DyTmO₂(OH)₂ (Pm, No. 6) was studied in DFT-r2SCAN, where its E(VB) − E(VB−1) equals 0.38 eV. ZnBr₃ (C2, No. 5) (fixed CdBr₃ cell) was studied in DFT-PBEsol, where its frequency of the lowest Γ-point optical mode (negative values denote imaginary frequencies) equals 22.92 cm^-1. Au₅ZnSn (P4/mmm, No. 123) was studied in DFT-r2SCAN, where its mean Au Bader volume equals 20.6 Å^3, its mean Zn Bader volume equals 10.7 Å^3 and its mean Sn Bader volume equals 17.5 Å^3. Within DFT-r2SCAN, SrGaSn (P63/mmc) is found to have a ρλ along the worst axis of 92.2 ×10⁻¹⁶ Ω m². Within N12, TiCu2Al (Fm-3m) is found to have an average DOS within approximately ±0.4 eV of the Fermi level of 0.509 states/eV per atom. ZrPt₂S₂Se₄ (P3m1, No. 156) (+1.5% shear deformation between [11-20] and [1-100]) was studied in DFT (LDA), where its computed VBM–CBM gap equals 0.00 eV. cubic Mg₂Ge(111) on a cubic Si(100) substrate, fit 2 was studied in r²SCAN+rVV10 with HSE06 band edges, where its hole barrier from Mg₂Ge into Si equals 0.160 eV and its electron barrier from Si into Mg₂Ge equals -0.535 eV. Ca4Au3Al (Pmm2) was studied in DFT-r2SCAN, where its elastic stiffness C11 equals 52.2 GPa, its elastic stiffness C12 equals 40.4 GPa, its elastic stiffness C13 equals 33.5 GPa, its elastic stiffness C22 equals 72.5 GPa, its elastic stiffness C23 equals 42.0 GPa and its elastic stiffness C33 equals 73.1 GPa. Zr3Ni3Sb4 (I-43d) was studied in DFT-r2SCAN, where its heat of formation equals -0.72 eV per atom. Within DFT-r2SCAN, BaPr₂PdO₅ (P4/mbm, No. 127) is found to have a bulk modulus K of 131 GPa. Within r²SCAN+rVV10, Ba₂AgGaN (P2₁/m, No. 11) is found to have a C_abs/V of a small sphere in water (400–700 nm) of 22 μm²/μm³ and a C_abs/V of a small sphere in water (700–1350 nm) of 13 μm²/μm³. Within DFT-r2SCAN, Sr₅Mg₃ (P6₃/mcm, No. 193) is found to have a heat of formation of 0.01 eV per atom. Within DFT-r2SCAN, CsNa2Sb (R-3m) is found to have a computed VBM–CBM gap of 0.78 eV. Within r²SCAN+rVV10, Sc₃In₃HfSe₈ (R-3m, No. 166) (evaluated at temperature T = 300 K) is found to have a frequency at 50% cumulative lattice thermal conductivity for 100 nm grains of 55 cm^-1 and a frequency at 90% cumulative lattice thermal conductivity for 100 nm grains of 220 cm^-1. Interstitial H in Sr3BN3 (P4/mmm) (in the growth that favours it most) was studied in r²SCAN with HSE06 band edges, where its formation energy E_f of the defect with charge +1 for a Fermi level at the top of the valence band equals -0.62 eV, its formation energy E_f of the defect with charge 0 for a Fermi level at the top of the valence band equals 0.70 eV and its formation energy E_f of the defect with charge -1 for a Fermi level at the top of the valence band equals 2.20 eV. Within r²SCAN+rVV10, CdI2-type MgI2 (P-3m1) (at 300 K) is found to have a lattice heat conductivity of 2.7 W m⁻¹ K⁻¹, a lattice thermal conductivity without isotope scattering of 2.7 W m⁻¹ K⁻¹, a lattice thermal conductivity at a grain size of 100 nm of 2.2 W m⁻¹ K⁻¹, a lattice thermal diffusivity of 2.3 mm²/s, a constant-volume heat capacity of 1.17 MJ/(m³ K) and a heat-capacity-weighted phonon–phonon linewidth in per cent of frequency of 6.5. Within DFT-HSE06, H in an interstitial position complexed with a vacant Sb site in GaSb (remark: v_Sb–H_i can rearrange into a lower defect) is found to have a metastable (+2/+1) defect level above the top of the valence band of 0.41 eV, a metastable (+2/+1) defect level below the bottom of the conduction band of 0.35 eV, a metastable (+1/0) defect level above the top of the valence band of 0.07 eV and a metastable (+1/0) defect level below the bottom of the conduction band of 0.69 eV. SiO(SO₃) (P2₁/c, No. 14) was studied in r²SCAN+rVV10, where its heat of formation equals -1.97 eV per atom. Y2Ir5P2 (P4/mmm) was studied in DFT-r2SCAN, where its Im ε_inter at ħω = 0.5 eV equals 32, its Im ε_inter at ħω = 0.75 eV equals 42, its Im ε_inter at ħω = 1 eV equals 23, its Im ε_inter at ħω = 1.25 eV equals 27, its Im ε_inter at ħω = 1.5 eV equals 31 and its Im ε_inter at ħω = 2 eV equals 27. InAsSe (C2/m) was studied in r²SCAN+rVV10, where its area-normalized exfoliation energy equals 17.8 meV/Å^2 and its exfoliation energy excluding the vdW contribution equals 3.82 meV/Å^2. Within r²SCAN+rVV10, antifluorite K₂S is found to have a bandgap pressure coefficient α_P of 115 meV/GPa, a computed band-gap deformation potential dE_g/d ln V of -2.45 eV, a computed direct-gap volume deformation potential a_V of -3.45 eV and a K of 21.3 GPa. Li₂Ga₂S₃Se (C2, No. 5) was studied in HISS, where its bulk modulus K equals 49 GPa. Ti₆CN₂ (P4₂/mnm, No. 136) was studied in DFT-r2SCAN, where its electron-phonon coupling strength equals 0.32, its percentage of the electron-phonon coupling constant λ from the three lowest branches equals 7 %, its superconducting T_c equals 0.00 K, its T_c^aniso equals 0.12 K, its electronic specific heat coefficient γ including electron-phonon enhancement equals 14 mJ/(K² mol of formula units) and its total DOS at the Fermi level (both spins) equals 0.49 per eV per atom. The 121Sb Mössbauer spectrum of Hf₂Zr₄C₃Sb₃ (C2/c, No. 15) was studied in DFT-r2SCAN, where its average Mössbauer isomer shift (IS) referenced to InSb equals 0.39 mm/s. Sr₂CN₂F₂ (P-3m1, No. 164) (uniaxial strain ε = -1% along [1-100]) was studied in optB88-vdW, where its strain energy per atom equals 0.362 meV per atom and its uniaxial stress (tension positive) equals -0.686 GPa. Within r²SCAN+rVV10, tetragonal CuInS₂(110) grown on orthorhombic YF₃(010) is found to have a shortest nearest-neighbour distance across the interface of 2.13 Å. La2NiGeN (P21/m) was studied in DFT-r2SCAN, where its elastic stiffness C11 equals 116 GPa, its elastic stiffness C12 equals 74.4 GPa, its elastic stiffness C13 equals 55.2 GPa, its elastic stiffness C22 equals 137 GPa, its elastic stiffness C23 equals 74.7 GPa and its elastic stiffness C33 equals 140 GPa. Within DFT-r2SCAN, orthorhombic BaCO₃ (Pnma, No. 62) (evaluated at temperature T = 300 K) is found to have a constant-volume heat capacity of 1.80 MJ/(m³ K). the Ti₃NbAl₂(0001) surface (P-3m1, No. 164) was studied in DFT-r2SCAN, where its surface energy γ equals 2.15 J/m2. the LiCrGe₂O₆(010) surface (C2/c, No. 15) (8.5 Å thick) was studied in DFT-HSE06, where its magnetic moment per atom equals 0.30 Bohr magnetons per atom. AgCd₂InS₄ (Cm, No. 8) was studied in DFT-HSE06, where its computed minimum direct band gap equals 1.26 eV and its computed fundamental gap including spin–orbit effects equals 1.25 eV. Within DFT-r2SCAN, Ge₂SiO₆ (C2/c, No. 15) is found to have a highest phonon frequency ω_max of 1094 cm^-1, a highest zone-center longitudinal optical phonon frequency of 1094 cm^-1, an average phonon frequency of 472 cm^-1, a Debye temperature from the mean phonon frequency of 905 K, a width of the widest forbidden frequency range between phonon bands of 150 cm^-1 and a zero-point vibrational energy (ZPVE) of 87.8 meV per atom.